Simulation summary

Task: estimate the r²SCAN result for Fr$_2$MnCl$_6$ in Fm$\bar{3}$m (remark: other calculations of this phase find no net moment).
Answer: net magnetic moment 3.00 μB per formula unit